First-principles data

* Bi2TeO6 in Cmce, (131) surface: DFT-r2SCAN specific surface energy 0.9 J/m2
* (210) tetragonal Nd₂ScSi₂ surface in P4/mbm: DFT-r2SCAN specific surface energy 1.3 J/m2
* (001) orthorhombic Ti₂Si₃ surface in Fmmm: DFT-r2SCAN specific surface energy 1.6 J/m2
* (105) orthorhombic ZnGaPbBi₃ surface in Imm2: r²SCAN+rVV10 specific surface energy 0.5 J/m2
* Sr2Mg16In in Cm, (001) surface: DFT-r2SCAN specific surface energy 0.7 J/m2
* (10-14) hexagonal YNiP surface in P6₃/mmc, NiP-terminated, with 2 Y beneath: DFT-r2SCAN specific surface energy 1.4 J/m2
* (201) tetragonal Zr₆N₅ surface in P4/mmm: DFT-r2SCAN specific surface energy 1.8 J/m2
* (01-1) triclinic Cu₃Ge₂Nb₂O₁₂ surface in P1: r²SCAN+U (remark: may be polar) specific surface energy 1.0 J/m2
* Zr4ZnGa in P4/mcc, (101) surface, 4.1 Å film: DFT-HSE06 (remark: doubtful: it includes the strain energy of another functional's geometry) specific surface energy 1.7 J/m2
* (112) tetragonal V₈WGe surface in I4₁/a: DFT-r2SCAN specific surface energy 2.8 J/m2
* (312) tetragonal BaZn₁₁ surface in I4₁/amd: DFT-r2SCAN specific surface energy 1.0 J/m2
* (101) triclinic La₁₆SmIr₁₅O₄₈ surface in P-1: DFT-r2SCAN (remark: may be polar) specific surface energy 1.4 J/m2